Computed values

Within r²SCAN, the (101̄0) face of Zn₂Zr₃O₈ (zinc zirconium oxide) (P6₃mc) is found to have a surface energy of 1.17 J/m^2.

Sr3Nb2VO9 (P-3m1) was studied in r2SCAN+U, where its first-order pressure coefficient of the electronic gap equals -24.9 meV/GPa, its calculated volumetric deformation potential of the energy gap equals 3.96 eV, its calculated volume deformation potential of the minimum direct band gap equals 3.44 eV, its d(log moment)/d(log volume) equals 0.62 and its hydrostatic bulk modulus equals 159 GPa.

Within r2SCAN+rVV10, C3H9AlCl2OSi (P21/c) is found to have a b-axis electron effective mass of 0.55 m₀, an electron effective mass m_e* at 23° to [101̄] of 0.56 m₀ and an electron effective mass m_e* at 18° to [101] of 0.59 m₀.

Within r2SCAN+U shifted to the HSE06 gap, GaCrTiO6 (P42nm) is found to have a calculated onset energy in excess of the band gap E_g of 0.30 eV, a direct absorption edge (α = 10 μm⁻¹) of 1.69 eV, a linear absorption coefficient (direct transitions, 589 nm) of 32 per μm and an ideal solar conversion efficiency of a 0.5 micron thick PV cell without phonon-assisted absorption of 24.6 %.

Within PBEsol+D3(BJ)-ATM+SOC, SrSi2-type barium silicide (+1.2% biaxial strain in the (001) plane) is found to have a min. optical phonon freq. at Γ (imag. as negative) of 57.07 cm-1.

Within r²SCAN, V3Cr (R-3m) is found to have an average QTAIM atomic volume of V of 12.5 Å3 and an average QTAIM atomic volume of Cr of 14.7 Å3.

Y₂Ru₃Ga₉ intermetallic (Cmcm) was studied in r²SCAN, where its highest Γ-point phonon frequency without LO–TO splitting equals 244 cm-1, its lowest optic-mode frequency ω_opt,min equals 70 cm-1 and its frequency of Y vibrating in phase with its periodic images equals 144.8 cm-1.

KBeAs (potassium beryllium arsenide) (Pnma) was studied in r²SCAN, where its absolute value of the nuclear quadrupole coupling constant of beryllium equals 1.07 MHz, its Be NQR frequency ν_NQR (highest line) equals 0.541 MHz, its EFG V_zz (As) equals 3.75 ×10²¹ V/m², its As-site field-gradient asymmetry parameter equals 0.64, its absolute value of the nuclear quadrupole coupling constant of arsenic equals 28.2 MHz and its As NQR frequency ν_NQR (highest line) equals 15.1 MHz.